1. MoSnS2Se2 (space group Pm, no. 6): r²SCAN+rVV10 ΔHf -0.49 eV/atom
2. Na4HgP2 (space group R-3m, no. 166), carbon substitutional on phosphorus: r²SCAN+rVV10 with HSE06 band edges ZPL position for electron capture by a center of charge 0 0.44 eV, Franck-Condon shift dFC for capture of an electron by a center of charge 0 0.28 eV, mean energy of the phonons coupled to electron capture by a center of charge 0 28 meV, Huang–Rhys factor (lower bound) for electron capture in the 0 charge state 10.1, classical energy barrier to non-radiative electron capture by the defect in charge state 0 0.02 eV
3. Zn5STe4 (space group I-4): SG4 frequency of the lowest Γ-point optical mode (negative values denote imaginary frequencies) 61.06 cm⁻¹, mean high-frequency relative permittivity 8.585, n_avg (long-wavelength limit, mean over directions) 2.930
4. P2N6H10S (space group P21/c, no. 14), hydrogen vacancy, site 4e at 0.47 0.23 0.7: r²SCAN+rVV10 with HSE06 band edges (remark: further charges may be stable) emission FWHM at 300 K for electron capture in charge state 0 0.87 eV
5. Rb2NaNiCl6 (space group P-3m1, no. 164): r²SCAN+U+rVV10 m(Ni) 1.37 μB, m(Cl) -0.05 μB
6. WCrP2 (space group Imm2, no. 44): DFT-r2SCAN magnitude of ms(Cr) with SOC 2.10 μB
7. Cu2CdSiSe3S (space group Cm), F on Se's site, site 2a at 0.64 0 0.22, in the growth that favours it most: r²SCAN with HSE06 band edges ΔHf (EF = E_VBM + Eg/2) 1.41 eV
8. sulvanite-type copper vanadium telluride, mobile holes (h⁺): HSE06 + SOC highest power factor normalised by the relaxation time at 300 K with a Seebeck coefficient of magnitude no less than 100 microvolts per K 5.7 ×10¹⁰ W/(m K² s)
9. Ni5Te3 (space group Pmmn, no. 59): DFT-r2SCAN compression modulus 98 GPa
10. KCl3 (space group R-3m): DFT-r2SCAN (remark: without LO-TO splitting) ω_max(Γ) 274 cm⁻¹
11. Sr2Sb2O2S3 (space group C2/m, no. 12), mobile holes (h⁺): r²SCAN + SOC 300 K Seebeck coefficient when doped to 1e+18 carriers per cubic centimeter 468 μV K⁻¹, 300 K Seebeck coefficient when doped to 1e+19 carriers per cubic centimeter 273 μV K⁻¹, 300 K Seebeck coefficient when doped to 1e+20 carriers per cubic centimeter 106 μV K⁻¹, 300 K Seebeck coefficient when doped to 1e+21 carriers per cubic centimeter 43 μV K⁻¹
12. TiMoRuCo3 (space group R3m, no. 160): mBEEF (remark: doubtful: it includes the strain energy of another functional's geometry) ΔHf 0.00 eV/atom
13. Sr3OS2 (space group P-3m1, no. 164): DFT (LDA) cell volume per atom 22.4 Å³ per atom
14. Ca2Pd3Cu (space group R-3m, no. 166): r²SCAN+rVV10 cell volume per atom 17.9 Å³ per atom
15. silver selenite (Ag2SeO3) (space group P21/c, no. 14), silver vacancy, site 4e at 0.22 0.75 0.1: r²SCAN with HSE06 band edges (remark: further charges may be stable) ZPL position for electron capture by a center of charge 0 2.51 eV, Franck-Condon shift dFC for capture of an electron by a center of charge 0 0.68 eV, mean energy of the phonons coupled to electron capture by a center of charge 0 44 meV, Huang–Rhys factor (lower bound) for electron capture in the 0 charge state 15.4, classical energy barrier to non-radiative electron capture by the defect in charge state 0 1.23 eV, PL band maximum ħω_max for radiative capture of a CBM electron in charge state 0 1.83 eV
16. Cs3Tl3VBr8 (space group R-3m, no. 166): r²SCAN+U+rVV10 distance to the convex hull 89 meV per atom, ρ 4.55 g cm⁻³, formation energy per atom including spin-orbit coupling -1.345 eV/atom
17. 4H-silicon carbide, chlorine substitutional on carbon adjacent to interstitial hydrogen: DFT-HSE06 (remark: Cl_C–H_i(+4) may not be converged) binding energy Eb (Fermi level at the valence band maximum, energy released on pairing) -0.91 eV
18. Fr2KScCl6 (space group Fm-3m): r²SCAN+rVV10 distance to the convex hull 0.0 meV per atom, ρ 3.86 g cm⁻³, formation energy per atom including spin-orbit coupling -2.467 eV/atom
19. Na3LiHf2S6 (space group C2/m, no. 12), carbon substitutional on sulfur: r²SCAN, against HSE06's band edges donor level below the CBM 1.21 eV, energy of the defect's acceptor level (E_VBM = 0) 1.77 eV, energy separation between the deepest defect level and the nearest band edge 1.21 eV
20. HgxV1−xSe (x = 0.933) (space group F-43m, no. 216), randomly mixed alloy: r²SCAN+rVV10 average magnitude of the local V spin moment (atomic spheres) 2.10 μB
21. Zr3Pd4 (space group R-3, no. 148), (14-50) facet, top layer Pd, then Zr: DFT-r2SCAN average surface stress (fxx + fyy)/2 (positive in tension) 2.8 N/m
22. Ca3PdPt2 (space group Cmmm, no. 65): DFT-r2SCAN (remark: metallic, and in good metals electrons carry most of the heat) K/G 2.88, longitudinal wave velocity 3.62 km s⁻¹, shear sound velocity 1.76 km s⁻¹, average sound velocity 1.98 km s⁻¹, θ_Debye 214 K, minimum lattice thermal conductivity 0.52 W/(m·K)
23. KNiAs (space group C2/m, no. 12): r²SCAN+rVV10 principal EFG component Vzz at the K site -1.34 ×10²¹ V/m², ηQ(K) 0.83, magnitude of the K quadrupole coupling constant 1.95 MHz, highest K NQR frequency 1.08 MHz, principal EFG component Vzz at the Ni site 3.83 ×10²¹ V/m², ηQ(Ni) 0.38
24. Sc2ZrCo (space group Pnma, no. 62): DFT-r2SCAN principal EFG component Vzz at the Sc site -2.66 ×10²¹ V/m², ηQ(Sc) 0.90, magnitude of the Sc quadrupole coupling constant 14.1 MHz, highest Sc NQR frequency 2.77 MHz, principal EFG component Vzz at the Zr site -4.29 ×10²¹ V/m², ηQ(Zr) 0.44